Simulation summary

tetragonal BaFeNiO5Y (P4mm, no. 99); DFT-HSE06 (remark: doubtful; another spin order may be lower); net moment: 3.00 μB per formula unit
TcGa31Sn7Sb16AsTe8 (Cm); r2SCAN+rVV10; total magnetic moment: 0.00 μB/formula unit